AgAsCaS₄ (C2) | r2SCAN | ΔH_f -0.74 eV/atom
GaH₈N₄Rb (P4/n) | r2SCAN+rVV10 | ΔH_f -0.45 eV/atom
cesium lanthanum actinium sulfide Cs₄LaAc₃S₈ (R3̄m) | r2SCAN+rVV10 | ΔH_f -2.19 eV/atom
Ta3RuCd2 (P4/mmm) | r2SCAN | ΔH_f 0.12 eV/atom
gamma-tin nitride | rev-vdW-DF2 | ΔH_f 0.09 eV/atom
Sc-Co-Ag compound Sc₅CoAg₂ (Pbam) | r2SCAN | ΔH_f -0.18 eV/atom
NaAsS2 (P21/c) | LAK | ΔH_f -0.74 eV/atom
Na₆OS₈Si₃ (P2₁/c) | vdW-DF2 | ΔH_f -1.32 eV/atom